Calculated properties

crystal, symmetry, theory, energy relative to the fluorite structure [meV/atom]
BaF2, P63/mmc, r²SCAN, 95.45